Simulation summary

compound, method, remark, result
GeS on PtSSe, r2SCAN+rVV10 with HSE06 band edges, -, CBO (GeS relative to PtSSe) 0.712 eV
Bi₂Se₃/HfSSe vdW heterojunction, r2SCAN+rVV10 with HSE06 band edges, -, CBO (Bi₂Se₃ relative to HfSSe) -0.629 eV
PtTeSe/Mo₀.₂₅W₀.₇₅Te₂ vdW heterojunction, r2SCAN+rVV10 with HSE06 band edges, -, CBO (PtTeSe relative to Mo₀.₂₅W₀.₇₅Te₂) -0.659 eV
PtTe2 on Mo0.5W0.5Se2, r2SCAN+rVV10 with HSE06 band edges, -, CBO (PtTe₂ relative to Mo₀.₅W₀.₅Se₂) -0.224 eV
GeI2 on PdS2, r2SCAN+rVV10 with HSE06 band edges, -, CBO (GeI₂ relative to PdS₂) 0.371 eV
WSSe/phosphorene vdW heterojunction, r2SCAN+rVV10 with HSE06 band edges, -, CBO (WSSe relative to phosphorene) 0.477 eV
Mo₀.₂₅W₀.₇₅S₂/HfSeS vdW heterojunction, r2SCAN+rVV10 with HSE06 band edges, -, CBO (Mo₀.₂₅W₀.₇₅S₂ relative to HfSeS) 0.793 eV
MoTe₂/Bi₂Te₃ vdW heterojunction, r2SCAN+rVV10 with HSE06 band edges, "unreliable, as it has next to no gap", CBO (MoTe₂ relative to Bi₂Te₃) 1.25 eV
ZrS₂/Mo₀.₂₅W₀.₇₅Se₂ vdW heterojunction, r2SCAN+rVV10 with HSE06 band edges, -, CBO (ZrS₂ relative to Mo₀.₂₅W₀.₇₅Se₂) -1.34 eV
BiClTe/SnSb₂Te₄ vdW heterojunction, r2SCAN+rVV10 with HSE06 band edges, -, CBO (BiClTe relative to SnSb₂Te₄) -0.00511 eV
HfSSe/ZrSSe vdW heterojunction, r2SCAN+rVV10 with HSE06 band edges, -, CBO (HfSSe relative to ZrSSe) 0.152 eV
SiH on HfNCl, r2SCAN+rVV10 with HSE06 band edges, -, CBO (SiH relative to HfNCl) 1.443 eV